[r2SCAN] Ba6MgZn5 [Cmmm]: states at the Fermi level per eV per atom of its element (Ba 5d) = 0.95, states at the Fermi level per eV per atom of its element (Zn 3d) = 0.005
[r2SCAN] ZrW2 [Fd-3m]: states at the Fermi level per eV per atom of its element (Zr 4d) = 0.32, states at the Fermi level per eV per atom of its element (W 5d) = 0.34
[r2SCAN] Ag5GaAl [Cmcm]: states at the Fermi level per eV per atom of its element (Ag 4d) = 0.045, states at the Fermi level per eV per atom of its element (Ga 4s) = 0.082, states at the Fermi level per eV per atom of its element (Ga 4p) = 0.50, states at the Fermi level per eV per atom of its element (Al 3p) = 0.37
[r2SCAN] Sr3Ga4Al2 [P-6m2]: states at the Fermi level per eV per atom of its element (Sr 4d) = 0.41, states at the Fermi level per eV per atom of its element (Ga 4s) = 0.005, states at the Fermi level per eV per atom of its element (Ga 4p) = 0.38, states at the Fermi level per eV per atom of its element (Al 3p) = 0.43
[r2SCAN] Nb5W4Mn [P4/mmm]: states at the Fermi level per eV per atom of its element (Nb 4d) = 0.46, states at the Fermi level per eV per atom of its element (W 5d) = 0.53, states at the Fermi level per eV per atom of its element (Mn 3d) = 0.81
[r2SCAN] PaRuPH [P4/nmm]: states at the Fermi level per eV per atom of its element (Pa 6d) = 0.39, states at the Fermi level per eV per atom of its element (Pa 5f) = 1.28, states at the Fermi level per eV per atom of its element (Ru 4d) = 0.35, states at the Fermi level per eV per atom of its element (P 3p) = 0.12, states at the Fermi level per eV per atom of its element (H 1s) = 0.003
[r2SCAN] Sc2MgP2 [P4/mbm]: states at the Fermi level per eV per atom of its element (Sc 3d) = 0.19, states at the Fermi level per eV per atom of its element (P 3p) = 0.055
[r2SCAN] LiSrPd [P4/nmm]: states at the Fermi level per eV per atom of its element (Sr 4d) = 0.58, states at the Fermi level per eV per atom of its element (Pd 4d) = 0.067
[r2SCAN] SrAgIn2 [R3m]: states at the Fermi level per eV per atom of its element (Sr 4d) = 0.38, states at the Fermi level per eV per atom of its element (Ag 4d) = 0.044, states at the Fermi level per eV per atom of its element (In 5s) = 0.054, states at the Fermi level per eV per atom of its element (In 5p) = 0.39
[r2SCAN+rVV10] BaCuBi2 [P4/nmm]: states at the Fermi level per eV per atom of its element (Ba 5d) = 0.46, states at the Fermi level per eV per atom of its element (Cu 3d) = 0.18, states at the Fermi level per eV per atom of its element (Bi 6s) = 0.017, states at the Fermi level per eV per atom of its element (Bi 6p) = 0.63
[r2SCAN] BaMg13 [Fm-3c]: states at the Fermi level per eV per atom of its element (Ba 5d) = 1.01
[r2SCAN+rVV10] alpha″-Cd3As2 [P42/nmc]: states at the Fermi level per eV per atom of its element (Cd 4d) = 0.00, states at the Fermi level per eV per atom of its element (As 4s) = 0.00, states at the Fermi level per eV per atom of its element (As 4p) = 0.007
[r2SCAN] Sr5Si4 [C2/m]: states at the Fermi level per eV per atom of its element (Sr 4d) = 0.37, states at the Fermi level per eV per atom of its element (Si 3p) = 0.15
[r2SCAN+rVV10] AuGa4Se7 [Pmn2_1]: states at the Fermi level per eV per atom of its element (Au 5d) = 0.47, states at the Fermi level per eV per atom of its element (Ga 4s) = 0.007, states at the Fermi level per eV per atom of its element (Ga 4p) = 0.026, states at the Fermi level per eV per atom of its element (Se 4p) = 0.52
[r2SCAN] YPt2CuSi2 [P-3m1]: states at the Fermi level per eV per atom of its element (Y 4d) = 0.78, states at the Fermi level per eV per atom of its element (Pt 5d) = 0.32, states at the Fermi level per eV per atom of its element (Cu 3d) = 0.17, states at the Fermi level per eV per atom of its element (Si 3p) = 0.42
[r2SCAN] LaMg2Si2 [I4/mmm]: states at the Fermi level per eV per atom of its element (La 5d) = 0.87, states at the Fermi level per eV per atom of its element (La 4f) = 0.11, states at the Fermi level per eV per atom of its element (Si 3p) = 0.32
[r2SCAN] Cu5Zn8 [I-43m]: states at the Fermi level per eV per atom of its element (Cu 3d) = 0.042, states at the Fermi level per eV per atom of its element (Zn 3d) = 0.004
[r2SCAN] VRuPt2 [P4/mmm]: states at the Fermi level per eV per atom of its element (V 3d) = 0.76, states at the Fermi level per eV per atom of its element (Ru 4d) = 0.95, states at the Fermi level per eV per atom of its element (Pt 5d) = 0.46
[r2SCAN] UPt2Si2 [C2/m]: states at the Fermi level per eV per atom of its element (U 6d) = 0.38, states at the Fermi level per eV per atom of its element (U 5f) = 1.05, states at the Fermi level per eV per atom of its element (Pt 5d) = 0.23, states at the Fermi level per eV per atom of its element (Si 3p) = 0.20
[r2SCAN] Mo2CoNi [Pmm2]: states at the Fermi level per eV per atom of its element (Mo 4d) = 0.62, states at the Fermi level per eV per atom of its element (Co 3d) = 0.51, states at the Fermi level per eV per atom of its element (Ni 3d) = 0.70
[r2SCAN] Rh2Pt4Sb [C2/m]: states at the Fermi level per eV per atom of its element (Rh 4d) = 1.28, states at the Fermi level per eV per atom of its element (Pt 5d) = 1.04, states at the Fermi level per eV per atom of its element (Sb 5s) = 0.055, states at the Fermi level per eV per atom of its element (Sb 5p) = 0.16
[r2SCAN+rVV10] La4SnBi2Se [P2/m]: states at the Fermi level per eV per atom of its element (Se 4p) = 0.011
[r2SCAN] CaPd2Zn10 [Fmmm]: states at the Fermi level per eV per atom of its element (Ca 3d) = 0.60, states at the Fermi level per eV per atom of its element (Pd 4d) = 0.21, states at the Fermi level per eV per atom of its element (Zn 3d) = 0.008
[r2SCAN+U] TlCu4F7 [Immm]: states at the Fermi level per eV per atom of its element (Tl 6s) = 0.003, states at the Fermi level per eV per atom of its element (Tl 6p) = 0.018, states at the Fermi level per eV per atom of its element (Cu 3d) = 0.94, states at the Fermi level per eV per atom of its element (F 2p) = 0.088